First-principles data

Na3Tl3CoF8 [R-3m]
functional: r²SCAN+U
saturation magnetization: 0.14 T